DFT results

DFT (r2SCAN) predicts that KPdPb (P4/nmm) has an enthalpy of formation of -0.33 eV atom⁻¹.
DFT (r2SCAN) gives Na4Al3Ge3O12I (No. 218) an electronic dielectric constant of 2.46, a wavenumber of the lowest optical phonon at the Γ point of 39 cm-1, a highest phonon frequency at Γ with the non-analytical term correction of 965 cm-1 and a mean infrared-active phonon frequency of 114 cm-1.
hybrid DFT (HSE06) gives KBa2SbO (No. 63) a computed VBM–CBM gap of 1.78 eV.
MACE-MPA-0 (machine-learned potential) predicts that Ti2AlB (No. 194) has a Hill-averaged shear modulus GH of 51.71 GPa, a VRH Young's modulus of 134.5 GPa, a single-crystal elastic constant C11 of 158.1 GPa, a single-crystal elastic constant C12 of 95.48 GPa, a single-crystal elastic constant C13 of 75.69 GPa and a single-crystal elastic constant C33 of 201.0 GPa.
r2SCAN+rVV10 predicts that Sr3Bi4I2 (No. 139) has a mass density of 6.92 g/cc, a formation energy with respect to competing phases of 17 meV/atom, a cohesive energy of the solid of 3.22 eV atom⁻¹ and a D(EF) of 0.28 per eV per atom.
DFT-PBEsol predicts that NiAs-type PtSn (at 6 GPa) has a density of states N(E) averaged over approximately EF ± 0.2 eV of 0.346 states/eV per atom, a mean Fermi velocity ⟨vF⟩ of 10.03 10⁵ m/s, a Hill-averaged shear modulus GH of 49.30 GPa, a VRH Young's modulus of 135.4 GPa, a single-crystal elastic constant C11 of 215.2 GPa and a single-crystal elastic constant C12 of 172.8 GPa.
DFT-PBE predicts that ordered K0.5Na1.5O (No. 224) has a maximum zone-centre phonon frequency ω_max of the modelled cell of 397.4 cm-1 and an alloy formation enthalpy from the Fm-3m parent compounds Na2O and K2O of 74.34 meV/atom.
DFT (r2SCAN) predicts that CsSb(BO3)2 (R-3c) has a low-frequency dielectric constant of 6.5.